Simulation summary

crystalline PtTa/amorphous alumina interface, interfacial oxygen 4.5 nm⁻² by r²SCAN (remark: a learned potential made the glass; this method failed its lab check) -> effective metal work function 4.707 eV
largely disordered Zr3Rh on amorphous HfSiO4 by r²SCAN (remark: a learned potential made the glass; this method failed its lab check) -> effective metal work function 4.092 eV
crystalline Cr3Be/amorphous alumina interface by r²SCAN (remark: a learned potential made the glass; this method failed its lab check) -> effective metal work function 4.233 eV
crystalline MgTa/amorphous zirconia interface, interfacial oxygen 2 nm⁻² by r²SCAN (remark: a learned potential made the glass; this method failed its lab check) -> effective metal work function 3.556 eV